GeOF2 (P21) was studied in r2SCAN+rVV10 shifted to the HSE06 gap, where its static refractive index n(0) equals 1.52, its ε$_{inf}$ equals 2.32, its n at 589 nm equals 1.53, its Δn(λ → ∞) equals 0.025, its birefringence at a wavelength of 589 nm equals 0.026 and its Abbe number equals 67.
Within r2SCAN shifted to the HSE06 gap, cesium heptafluoroxenate (P2$_{1}$3, no. 198) is found to have a static refractive index n(0) of 1.73, an ε$_{inf}$ of 2.98, a n at 589 nm of 1.77, an Abbe number of 21, an energy at which direct absorption first reaches 1 per micrometre of 4.90 eV and a calculated E$_{onset}$ − E$_{g}$ of 0.03 eV.
Within r2SCAN shifted to the HSE06 gap, Be(OH)2 (P212121) is found to have a static refractive index n(0) of 1.53, an ε$_{inf}$ of 2.33, a n at 589 nm of 1.53, a Δn(λ → ∞) of 0.017, a birefringence at a wavelength of 589 nm of 0.016 and an Abbe number of 90. Experiment gives it a refractive index of 1.544 (behoite (β), mean or single listed index).
Cr1 La2 Sc1 Se6 (P2$_{1}$/c, no. 14) was studied in r2SCAN shifted to the HSE06 gap, where its static refractive index n(0) equals 3.01, its ε$_{inf}$ equals 9.07, its n at 589 nm equals 3.30, its Δn(λ → ∞) equals 0.114, its birefringence at a wavelength of 589 nm equals 0.171 and its energy at which direct absorption first reaches 1 per micrometre equals 1.42 eV.
Within r2SCAN+U shifted to the HSE06 gap, NiCo2SiO4 (Cm) is found to have a static refractive index n(0) of 2.21, an ε$_{inf}$ of 4.88, a n at 589 nm of 2.56, a Δn(λ → ∞) of 0.177, a birefringence at a wavelength of 589 nm of 0.414 and an energy at which direct absorption first reaches 1 per micrometre of 2.33 eV.
RuC4O4 (Ibam) was studied in r2SCAN+rVV10 shifted to the HSE06 gap, where its static refractive index n(0) equals 2.07, its ε$_{inf}$ equals 4.29, its n at 589 nm equals 2.21, its Δn(λ → ∞) equals 0.077, its birefringence at a wavelength of 589 nm equals 0.067 and its Abbe number equals 9.1.
C$_{2}$H$_{3}$Cl$_{3}$GaN (Pnma, no. 62) was studied in r2SCAN+rVV10 shifted to the HSE06 gap, where its static refractive index n(0) equals 1.62, its ε$_{inf}$ equals 2.63, its n at 589 nm equals 1.64, its Δn(λ → ∞) equals 0.054, its birefringence at a wavelength of 589 nm equals 0.057 and its Abbe number equals 46.
Hg1 O8 Ru1 S2 (P$\bar{1}$, no. 2) was studied in r2SCAN shifted to the HSE06 gap, where its static refractive index n(0) equals 2.31, its ε$_{inf}$ equals 5.35, its Δn(λ → ∞) equals 0.705, its birefringence at a wavelength of 589 nm equals 0.838 and its energy at which direct absorption first reaches 1 per micrometre equals 1.49 eV.
Within r2SCAN shifted to the HSE06 gap, Cr2 Na3 Pu1 S6 (C2/m, no. 12) is found to have a static refractive index n(0) of 2.49, an ε$_{inf}$ of 6.22, a n at 589 nm of 3.14, a Δn(λ → ∞) of 0.347, a birefringence at a wavelength of 589 nm of 1.128 and an energy at which direct absorption first reaches 1 per micrometre of 2.01 eV.
Within r2SCAN shifted to the HSE06 gap, In1 K2 Na3 O4 (Pnnm, no. 58) is found to have a static refractive index n(0) of 1.69, an ε$_{inf}$ of 2.87, a n at 589 nm of 1.74, a Δn(λ → ∞) of 0.010, a birefringence at a wavelength of 589 nm of 0.009 and an Abbe number of 18.
Within r2SCAN shifted to the HSE06 gap, Cs1 F7 Mo1 (Pa$\bar{3}$, no. 205) is found to have a static refractive index n(0) of 1.62, an ε$_{inf}$ of 2.63, a n at 589 nm of 1.64, an Abbe number of 40, an energy at which direct absorption first reaches 1 per micrometre of 5.37 eV and a calculated E$_{onset}$ − E$_{g}$ of 0.01 eV.
C$_{9}$H$_{11}$N$_{3}$O$_{2}$S (P$\bar{1}$, no. 2) was studied in r2SCAN+rVV10 shifted to the HSE06 gap, where its static refractive index n(0) equals 1.93, its ε$_{inf}$ equals 3.72, its n at 589 nm equals 2.06, its Δn(λ → ∞) equals 0.728, its birefringence at a wavelength of 589 nm equals 0.961 and its energy at which direct absorption first reaches 1 per micrometre equals 2.95 eV.
As1 O4 Pd1 (C2/c, no. 15) was studied in r2SCAN shifted to the HSE06 gap, where its static refractive index n(0) equals 2.31, its ε$_{inf}$ equals 5.35, its n at 589 nm equals 3.00, its Δn(λ → ∞) equals 0.652, its birefringence at a wavelength of 589 nm equals 1.481 and its energy at which direct absorption first reaches 1 per micrometre equals 1.63 eV.
Within r2SCAN shifted to the HSE06 gap+SOC, Rb4MgCdPb2 (C2/m) is found to have a static refractive index n(0) of 3.64, an ε$_{inf}$ of 13.3, a n at 589 nm of 2.72, a Δn(λ → ∞) of 0.865, a birefringence at a wavelength of 589 nm of 1.193 and an energy at which direct absorption first reaches 1 per micrometre of 0.58 eV.
Within r2SCAN+rVV10 shifted to the HSE06 gap, Hf1 Hg1 S2 (R3m, no. 160) is found to have a static refractive index n(0) of 3.19, an ε$_{inf}$ of 10.2, a n at 589 nm of 3.28, a Δn(λ → ∞) of 0.260, a birefringence at a wavelength of 589 nm of 0.569 and an energy at which direct absorption first reaches 1 per micrometre of 0.76 eV.
W2MoTe2Se4 (P3m1) was studied in r2SCAN+rVV10 shifted to the HSE06 gap, where its static refractive index n(0) equals 3.62, its ε$_{inf}$ equals 13.1, its n at 589 nm equals 4.32, its Δn(λ → ∞) equals 0.805, its birefringence at a wavelength of 589 nm equals 1.254 and its energy at which direct absorption first reaches 1 per micrometre equals 1.50 eV.